DFT-PBEsol predicts that FeNiB2 [I-4m2] has a unit cell volume (16 atoms) of 124.6 Å³.